[r²SCAN+DMFT at 600 K with no U on the anions, paramagnetic, from the conductivity under 0.5 eV] TiHfN2 [P4/mmm]: DMFT plasma frequency from the optical conductivity below 0.5 eV = 7.31 eV
[hybrid DFT (HSE06)] Li2MgH4 [I4/mmm]: wavenumber of the lowest-lying optical phonon at the Brillouin zone centre (negative if imaginary) = -331.3 1/cm